Calculations on Ru2SbAs3 (space group Pm) with HSE06 + spin-orbit coupling yield a undoped conductivity over relaxation time (300 K) of 8.2e-06 ×10¹⁸ per Ω m s, a undoped conductivity over relaxation time (600 K) of 0.015 ×10¹⁸ per Ω m s and a undoped conductivity over relaxation time (900 K) of 0.24 ×10¹⁸ per Ω m s.
Calculations on orthorhombic AgBi₂InS₅ (space group Cmc2₁, no. 36) with r2SCAN + spin-orbit coupling (remark: The undoped crystal's own electrons and holes change the coefficient by 10 μV/K or more up to 10¹⁸ per cm³ at 900 K, and the second set's often at heavier doping and lower temperature too. Those values hang on the gap, and on giving electrons and holes the same relaxation time. r2SCAN usually makes a gap too narrow. HSE06 gives these bands a gap of 1.51 eV) yield a undoped conductivity over relaxation time (a, 600 K) of 0.0011 ×10¹⁸ per Ω m s, a undoped conductivity over relaxation time (a, 900 K) of 0.044 ×10¹⁸ per Ω m s, a undoped conductivity over relaxation time (b, 600 K) of 0.00011 ×10¹⁸ per Ω m s, a undoped conductivity over relaxation time (b, 900 K) of 0.0043 ×10¹⁸ per Ω m s, a undoped conductivity over relaxation time (c, 600 K) of 0.00018 ×10¹⁸ per Ω m s and a undoped conductivity over relaxation time (c, 900 K) of 0.0055 ×10¹⁸ per Ω m s.
Calculations on rhombohedral CuNbN₂ (space group R3̄m, no. 166) with HSE06 + spin-orbit coupling yield a undoped conductivity over relaxation time (600 K) of 0.00011 ×10¹⁸ per Ω m s and a undoped conductivity over relaxation time (900 K) of 0.0090 ×10¹⁸ per Ω m s.
With HSE06 + spin-orbit coupling, we obtain for HgIn2Se4 (space group I-4) a undoped conductivity over relaxation time (900 K) of 0.0011 ×10¹⁸ per Ω m s.
With HSE06 + spin-orbit coupling, we obtain for hexagonal Ba₃AsN (space group P6₃/mmc, no. 194) a undoped conductivity over relaxation time (900 K) of 0.00076 ×10¹⁸ per Ω m s.
With r2SCAN + spin-orbit coupling, we obtain for orthorhombic CdC₁₀N₂H₈I₂ (space group Cmmm, no. 65) a undoped conductivity over relaxation time (a, 900 K) of 5.9e-06 ×10¹⁸ per Ω m s, a undoped conductivity over relaxation time (b, 900 K) of 1e-05 ×10¹⁸ per Ω m s and a undoped conductivity over relaxation time (c, 900 K) of 0.00055 ×10¹⁸ per Ω m s.
With r2SCAN + spin-orbit coupling, we obtain for tetragonal Ca₂Bi (space group I4/mmm, no. 139) (remark: The undoped crystal's own electrons and holes change the coefficient by 10 μV/K or more up to 10¹⁹ per cm³ at 300 K, up to 10²⁰ at 600 K and up to 10²¹ at 900 K, and the second set's often at heavier doping and lower temperature too. Those values, of which some even have their sign reversed, hang on the gap, and on giving electrons and holes the same relaxation time. r2SCAN usually makes a gap too narrow. HSE06 gives these bands a gap of 0.44 eV) a undoped conductivity over relaxation time (a, 300 K) of 0.41 ×10¹⁸ per Ω m s, a undoped conductivity over relaxation time (a, 600 K) of 3.6 ×10¹⁸ per Ω m s, a undoped conductivity over relaxation time (a, 900 K) of 8.6 ×10¹⁸ per Ω m s, a undoped conductivity over relaxation time (c, 300 K) of 0.13 ×10¹⁸ per Ω m s, a undoped conductivity over relaxation time (c, 600 K) of 0.68 ×10¹⁸ per Ω m s and a undoped conductivity over relaxation time (c, 900 K) of 1.2 ×10¹⁸ per Ω m s.
With HSE06 + spin-orbit coupling, we obtain for monoclinic OsSbTe (space group P2₁/c, no. 14) a undoped conductivity over relaxation time (best conducting, 900 K) of 0.0030 ×10¹⁸ per Ω m s, a undoped conductivity over relaxation time (second, 900 K) of 0.0024 ×10¹⁸ per Ω m s and a undoped conductivity over relaxation time (third, 900 K) of 0.0018 ×10¹⁸ per Ω m s.